DFT results

compound	symmetry	theory	result
RbKAs<sub>2</sub>P	Fmmm	r²SCAN+rVV10	density of states effective mass for electrons 0.70 m_0; effective density of states in the conduction band at 300 K 1.5e+19 per cm³; gap to the next-higher conduction band 0.33 eV; hole effective mass 0.74 m_0; effective hole mass for density of states calculations 0.88 m_0; effective density of states in the valence band at 300 K 2.1e+19 per cm³
LiBaScCl<sub>6</sub>	P-31c	r²SCAN+rVV10	density of states effective mass for electrons 22 m_0; effective density of states in the conduction band at 300 K 2.6e+21 per cm³; gap to the next-higher conduction band 0.00 eV; hole effective mass 9.0 m_0; effective hole mass for density of states calculations 18 m_0; effective density of states in the valence band at 300 K 2e+21 per cm³
BaCN<sub>2</sub>	P3<sub>1</sub>21	DFT (r2SCAN)	density of states effective mass for electrons 1.6 m_0; effective density of states in the conduction band at 300 K 5.1e+19 per cm³; gap to the next-higher conduction band 1.06 eV; hole effective mass 4.5 m_0; effective hole mass for density of states calculations 8.5 m_0; effective density of states in the valence band at 300 K 6.2e+20 per cm³
K<sub>3</sub>Ta<sub>2</sub>AsSe<sub>11</sub>	Cc	r²SCAN+rVV10	density of states effective mass for electrons 2.6 m_0; effective density of states in the conduction band at 300 K 1.1e+20 per cm³; gap to the next-higher conduction band 0.00 eV; hole effective mass 7.9 m_0; effective hole mass for density of states calculations 11 m_0; effective density of states in the valence band at 300 K 9.3e+20 per cm³
LaCuSnS<sub>3</sub>	Cmcm	DFT (r2SCAN)	density of states effective mass for electrons 1.9 m_0; effective density of states in the conduction band at 300 K 6.6e+19 per cm³; gap to the next-higher conduction band 0.07 eV; hole effective mass 1.1 m_0; effective hole mass for density of states calculations 1.1 m_0; effective density of states in the valence band at 300 K 2.8e+19 per cm³
C17H19ClN2S	Pc	r²SCAN+rVV10	density of states effective mass for electrons 4.6 m_0; effective density of states in the conduction band at 300 K 2.5e+20 per cm³; gap to the next-higher conduction band 0.02 eV; hole effective mass 22 m_0; effective hole mass for density of states calculations 14 m_0; effective density of states in the valence band at 300 K 1.2e+21 per cm³
ZnNiTiO(PO<sub>4</sub>)<sub>2</sub>	Pnma	r²SCAN+U	density of states effective mass for electrons 12 m_0; effective density of states in the conduction band at 300 K 9.8e+20 per cm³; E(next same-spin CB) − E(lowest CB) 0.00 eV; spin splitting between the conduction band edges 0.01 eV; hole effective mass 4.1 m_0; effective hole mass for density of states calculations 5.0 m_0
BaSr<sub>5</sub>O<sub>6</sub>	C2/m	DFT (r2SCAN)	density of states effective mass for electrons 1.0 m_0; effective density of states in the conduction band at 300 K 2.7e+19 per cm³; gap to the next-higher conduction band 0.84 eV; hole effective mass 1.3 m_0; effective hole mass for density of states calculations 5.9 m_0; effective density of states in the valence band at 300 K 3.6e+20 per cm³
PdF<sub>5</sub>	C2/c	r²SCAN+rVV10	density of states effective mass for electrons 11 m_0; effective density of states in the conduction band at 300 K 8.6e+20 per cm³; E(next same-spin CB) − E(lowest CB) 0.00 eV; spin splitting between the conduction band edges 0.50 eV; hole effective mass 6.8 m_0; effective hole mass for density of states calculations 9.8 m_0
CsNiPdF<sub>6</sub>	C2	r²SCAN+U	density of states effective mass for electrons 11 m_0; effective density of states in the conduction band at 300 K 8.9e+20 per cm³; E(next same-spin CB) − E(lowest CB) 3.79 eV; spin splitting between the conduction band edges 0.50 eV; hole effective mass 19 m_0; effective hole mass for density of states calculations 10 m_0
Cs<sub>3</sub>Mg<sub>2</sub>Br<sub>5</sub>Cl<sub>2</sub>	I4/mmm	r²SCAN+rVV10	density of states effective mass for electrons 0.51 m_0; effective density of states in the conduction band at 300 K 9.1e+18 per cm³; gap to the next-higher conduction band 0.79 eV; hole effective mass 4.4 m_0; effective hole mass for density of states calculations 10 m_0; effective density of states in the valence band at 300 K 7.9e+20 per cm³
Sr<sub>3</sub>CaGe<sub>2</sub>	Ibam	DFT (r2SCAN)	density of states effective mass for electrons 0.81 m_0; effective density of states in the conduction band at 300 K 1.8e+19 per cm³; gap to the next-higher conduction band 0.00 eV; hole effective mass 0.70 m_0; effective hole mass for density of states calculations 0.76 m_0; effective density of states in the valence band at 300 K 1.7e+19 per cm³
Rb<sub>3</sub>NaSe<sub>2</sub>	Ibam	r²SCAN+rVV10	density of states effective mass for electrons 0.29 m_0; effective density of states in the conduction band at 300 K 3.9e+18 per cm³; gap to the next-higher conduction band 1.53 eV; hole effective mass 4.9 m_0; effective hole mass for density of states calculations 6.4 m_0; effective density of states in the valence band at 300 K 4e+20 per cm³
Na<sub>2</sub>Sc<sub>2</sub>MoO<sub>6</sub>	C2/m	r²SCAN+U	density of states effective mass for electrons 2.1 m_0; effective density of states in the conduction band at 300 K 7.9e+19 per cm³; E(next same-spin CB) − E(lowest CB) 2.16 eV; spin splitting between the conduction band edges 0.84 eV; hole effective mass 2.8 m_0; effective hole mass for density of states calculations 1.7 m_0
RbCeZn<sub>2</sub>Cl<sub>8</sub>	R-3	r²SCAN+U	density of states effective mass for electrons 29 m_0; effective density of states in the conduction band at 300 K 3.8e+21 per cm³; E(next same-spin CB) − E(lowest CB) 0.00 eV; spin splitting between the conduction band edges 0.83 eV; effective hole mass for density of states calculations 23 m_0; effective density of states in the valence band at 300 K 2.7e+21 per cm³
K<sub>2</sub>LiPuBr<sub>6</sub>	P2<sub>1</sub>/c	r²SCAN+rVV10	density of states effective mass for electrons 17 m_0; effective density of states in the conduction band at 300 K 1.7e+21 per cm³; E(next same-spin CB) − E(lowest CB) 0.00 eV; spin splitting between the conduction band edges 1.67 eV; effective hole mass for density of states calculations 24 m_0; effective density of states in the valence band at 300 K 3e+21 per cm³
KNa<sub>2</sub>SmI<sub>6</sub>	R3	r²SCAN+rVV10	density of states effective mass for electrons 12 m_0; effective density of states in the conduction band at 300 K 1.1e+21 per cm³; gap to the next-higher conduction band 0.01 eV; hole effective mass 5.1 m_0; effective hole mass for density of states calculations 5.4 m_0; effective density of states in the valence band at 300 K 3.2e+20 per cm³
PbHgCdF<sub>6</sub>	P-31c	DFT (r2SCAN)	density of states effective mass for electrons 0.78 m_0; effective density of states in the conduction band at 300 K 1.7e+19 per cm³; gap to the next-higher conduction band 0.44 eV; hole effective mass 1.4 m_0; effective hole mass for density of states calculations 2.2 m_0; effective density of states in the valence band at 300 K 8e+19 per cm³
UZr2Se6	P-31m	r²SCAN+rVV10	density of states effective mass for electrons 5.9 m_0; effective density of states in the conduction band at 300 K 3.6e+20 per cm³; E(next same-spin CB) − E(lowest CB) 0.22 eV; hole effective mass 1.2 m_0; effective hole mass for density of states calculations 1.7 m_0; effective density of states in the valence band at 300 K 5.5e+19 per cm³
Ba2MnTaO6	I4/mmm	r²SCAN+U	density of states effective mass for electrons 2.2 m_0; effective density of states in the conduction band at 300 K 8.2e+19 per cm³; E(next same-spin CB) − E(lowest CB) 1.54 eV; hole effective mass 0.77 m_0; effective hole mass for density of states calculations 1.9 m_0; effective density of states in the valence band at 300 K 6.4e+19 per cm³
beta-B<sub>2</sub>O<sub>3</sub>	-	DFT (r2SCAN)	density of states effective mass for electrons 0.63 m_0; effective density of states in the conduction band at 300 K 1.3e+19 per cm³; gap to the next-higher conduction band 0.65 eV; hole effective mass 3.0 m_0; effective hole mass for density of states calculations 7.6 m_0; effective density of states in the valence band at 300 K 5.3e+20 per cm³
MgCd<sub>7</sub>Te<sub>8</sub>	F-43m	r²SCAN+rVV10	density of states effective mass for electrons 0.11 m_0; effective density of states in the conduction band at 300 K 9e+17 per cm³; gap to the next-higher conduction band 0.80 eV; hole effective mass 0.62 m_0; effective hole mass for density of states calculations 1.8 m_0; effective density of states in the valence band at 300 K 6.2e+19 per cm³
B<sub>18</sub>H<sub>16</sub>S<sub>2</sub>	P2<sub>1</sub>/c	r²SCAN+rVV10	density of states effective mass for electrons 9.1 m_0; effective density of states in the conduction band at 300 K 6.9e+20 per cm³; gap to the next-higher conduction band 0.00 eV; hole effective mass 8.8 m_0; effective hole mass for density of states calculations 10 m_0; effective density of states in the valence band at 300 K 7.9e+20 per cm³
CdTcCl<sub>6</sub>	P-31m	r²SCAN+rVV10	density of states effective mass for electrons 8.7 m_0; effective density of states in the conduction band at 300 K 6.4e+20 per cm³; E(next same-spin CB) − E(lowest CB) 0.10 eV; hole effective mass 4.6 m_0; effective hole mass for density of states calculations 4.3 m_0; effective density of states in the valence band at 300 K 2.2e+20 per cm³